Simulation summary

1. ice VIII (H2O) (space group I41/amd): DFT (LDA) conventional cell volume 126.3 Å³, number of formula units Z 8
2. Au<sub>7</sub>Al<sub>3</sub> (space group C2/m, #12): EAM (force field) (remark: doubtful: it relaxed to a cell whose proportions differ from the given one's by over 8%) conventional cell volume 339.5 Å³, number of formula units Z 2
3. Al<sub>3</sub>In<sub>3</sub>Ga<sub>2</sub>P<sub>2</sub>As<sub>6</sub> (space group Pm, #6): PET-OMat-S (machine-learned potential) conventional cell volume 399.3 Å³, number of atoms in the cell 16, volume per atom 24.96 Å³
4. YTiWIr<sub>2</sub> (space group I-4m2, #119): PET-OMat-S (machine-learned potential) conventional cell volume 195.5 Å³, number of formula units Z 2